DFT results

At the r2SCAN meta-GGA level, BLa$_{3}$O$_{9}$Te (P6$_{3}$, #173) shows a bulk over shear modulus of 2.34, a longitudinal sound speed of 5.46 km/s, a transverse sound speed of 2.85 km/s, a mean sound speed of 3.19 km/s, a Debye temperature of 394 K and a minimum lattice thermal conductivity of 1.1 W/(m K). According to r2SCAN meta-GGA, SrZnOS (P63mc) has a bulk over shear modulus of 2.09, a longitudinal sound speed of 5.14 km/s, a transverse sound speed of 2.78 km/s, a mean sound speed of 3.10 km/s, a Debye temperature of 345 K and a minimum lattice thermal conductivity of 0.83 W/(m K). At the r2SCAN meta-GGA level, Hg2Zn2OF6 (Fd-3m) shows a bulk over shear modulus of 3.86, a longitudinal sound speed of 4.45 km/s, a transverse sound speed of 1.95 km/s, a mean sound speed of 2.21 km/s, a Debye temperature of 280 K and a minimum lattice thermal conductivity of 0.85 W/(m K). According to r2SCAN+rVV10, C$_{6}$H$_{4}$N$_{6}$O$_{8}$Pb$_{3}$ (C2/c, #15) has a bulk over shear modulus of 3.04, a longitudinal sound speed of 3.20 km/s, a transverse sound speed of 1.53 km/s, a mean sound speed of 1.72 km/s, a Debye temperature of 230 K and a minimum lattice thermal conductivity of 0.70 W/(m K). At the r2SCAN meta-GGA level, Hf$_{2}$InPd$_{2}$Sb (I$\bar{4}$2d, #122) shows a bulk over shear modulus of 2.19, a longitudinal sound speed of 4.47 km/s, a transverse sound speed of 2.38 km/s, a mean sound speed of 2.66 km/s, a Debye temperature of 287 K and a minimum lattice thermal conductivity of 0.67 W/(m K). According to r2SCAN meta-GGA, B$_{6}$Ba$_{8}$CaN$_{12}$ (Pm$\bar{3}$m, #221) has a bulk over shear modulus of 2.35, a longitudinal sound speed of 4.84 km/s, a transverse sound speed of 2.52 km/s, a mean sound speed of 2.82 km/s, a Debye temperature of 319 K and a minimum lattice thermal conductivity of 0.79 W/(m K). According to r2SCAN meta-GGA, Ge$_{4}$La$_{2}$Pd$_{3}$Sc (P$\bar{4}$m2, #115) (remark: metallic, and in good metals electrons carry most of the heat) has a bulk over shear modulus of 2.65, a longitudinal sound speed of 4.54 km/s, a transverse sound speed of 2.27 km/s, a mean sound speed of 2.55 km/s, a Debye temperature of 278 K and a minimum lattice thermal conductivity of 0.68 W/(m K). According to r2SCAN meta-GGA, AgIr$_{2}$O$_{6}$ (P$\bar{3}$1m, #162) (remark: metallic, and in good metals electrons carry most of the heat) has a bulk over shear modulus of 2.66, a longitudinal sound speed of 4.03 km/s, a transverse sound speed of 2.02 km/s, a mean sound speed of 2.26 km/s, a Debye temperature of 293 K and a minimum lattice thermal conductivity of 0.85 W/(m K).